{"compound": "PbGeSn4S4TeSe", "space_group": "Cm", "method": "PBEsol", "cell volume V [Å³]": 1242, "number of formula units Z": 4}